Simulation summary

intermetallic RhPb (space group P6/mmm)
functional: r2SCAN
volume of the unit cell: 125.8 Å³
number of atoms in the cell: 6
volume per atom: 20.96 Å³

Ga₂AlB₃N₆ (space group R3)
functional: rev-vdW-DF2
volume of the unit cell (hexagonal axes): 410.9 Å³
number of atoms in the cell: 36

ZrPtGe (zirconium platinum germanide) (space group P6̄m2)
functional: PET-OMat-S (machine-learned potential)
volume of the unit cell (Z = 1): 52.54 Å³
volume per atom: 17.51 Å³

InHf3N2 (space group P63/mmc)
functional: r2SCAN
volume of the unit cell (12 atoms): 179.3 Å³
volume per atom: 14.94 Å³

intermetallic SrAgSn (space group P6̄2m)
functional: HSE06
volume of the unit cell (9 atoms): 244.7 Å³

FeSc₂RuTe₆ (iron scandium ruthenium telluride) (space group Pmn2₁)
functional: r2SCAN+rVV10
volume of the unit cell (20 atoms): 510.6 Å³

iron(III) selenide (Fe₂Se₃) (space group C2/m)
functional: r2SCAN
volume of the unit cell (20 atoms): 527.0 Å³
volume per atom: 26.35 Å³

Cs₄PdPtH₄ (cesium palladium platinum hydride) (space group Cmmm)
functional: r2SCAN
volume of the unit cell (20 atoms): 533.6 Å³

ordered Ba₀.₅Sr₀.₅TiO₃ (space group Pm)
functional: PBE
volume of the unit cell (10 atoms): 128.8 Å³

BaZn2GeSi (space group I4mm)
functional: HSE06
volume of the unit cell (Z = 2): 212.2 Å³

molybdenum trioxide (MoO₃) (space group I23)
functional: r2SCAN
volume of the unit cell (32 atoms): 428.2 Å³
volume per atom: 13.38 Å³

CsSc3Te5 (space group Pnma)
functional: r2SCAN+rVV10
volume of the unit cell: 1187 Å³
number of atoms in the cell: 36

Zn2CoSn (space group P63/mmc)
functional: SevenNet-l3i5 (machine-learned potential)
volume of the unit cell: 125.8 Å³
number of atoms in the cell: 8

ScZrSe (scandium zirconium selenide) (space group P4/nmm)
functional: PET-OMat-S (machine-learned potential)
volume of the unit cell (Z = 2): 131.6 Å³
volume per atom: 21.94 Å³

GaB2Al3As6 (space group P31m)
functional: PBEsol
volume of the unit cell: 233.7 Å³
number of formula units Z: 1

AuGaSiO₅ (space group C2/m)
functional: r2SCAN
volume of the unit cell (32 atoms): 369.6 Å³

intermetallic Mo₂CuNi (space group Pmm2)
functional: PBEsol
volume of the unit cell: 52.09 Å³
number of atoms in the cell: 4

mercury telluride (HgTe) (space group F4̄3m)
functional: r2SCAN
volume of the unit cell (Z = 4): 284.2 Å³

CdZn₄O₅ (cadmium zinc oxide) (space group I4̄)
functional: HSE06
volume of the unit cell: 253.8 Å³
number of formula units Z: 2

intermetallic Sc₃RuPt₂Sn₃ (space group P6̄2m)
functional: r2SCAN
volume of the unit cell (9 atoms): 170.9 Å³

BaO₃ (barium oxide) (space group Aea2)
functional: optB88-vdW
volume of the unit cell (16 atoms): 273.0 Å³

K₃AuSi₄ (potassium gold silicide) (space group Pmmn)
functional: PET-MAD-S 1.6 (machine-learned potential)
volume of the unit cell: 465.6 Å³
number of atoms in the cell: 16

intermetallic ZrRhPtIn (space group F4̄3m)
functional: r2SCAN
volume of the unit cell (Z = 4): 280.3 Å³

L10 PtNi (space group P4/mmm)
functional: PBEsol
volume of the unit cell (Z = 1): 25.47 Å³
volume per atom: 12.74 Å³

Rb2S5 (space group P212121)
functional: r2SCAN
volume of the unit cell (Z = 4): 820.7 Å³
volume per atom: 29.31 Å³

intermetallic RuGa₂ (space group Fddd)
functional: rev-vdW-DF2
volume of the unit cell (24 atoms): 342.0 Å³

K₂PuBr₆ (potassium plutonium bromide) (space group C2/m)
functional: r2SCAN+U
volume of the unit cell (18 atoms): 648.0 Å³

CsMgP (cesium magnesium phosphide) (space group P4/nmm)
functional: PET-MAD-S 1.6 (machine-learned potential)
volume of the unit cell: 173.6 Å³
number of atoms in the cell: 6

LuFe2O4 (space group R-3m)
functional: B3LYP
volume of the unit cell (hexagonal axes): 261.4 Å³
number of formula units Z: 3

intermetallic CoAgNi (space group P3m1)
functional: rSCAN
remark: doubtful
volume of the unit cell (3 atoms): 39.10 Å³
volume per atom: 13.03 Å³

Hf₂Nb₄C₃P₃ (space group C2/c)
functional: r2SCAN
volume of the unit cell (Z = 4): 675.8 Å³
volume per atom: 14.08 Å³

ThNAt (space group P4/nmm)
functional: rVV10
volume of the unit cell: 168.3 Å³
number of formula units Z: 2